Simulation summary

HSE predicts that LiTlI2 (Cmcm) has a calculated energy gap of 3.57 eV.
rVV10 predicts that Br4C6O6Ru2 (C2/m, monoclinic) (+3.6% shear strain between [100] and [010]) has a calculated energy gap of 2.03 eV.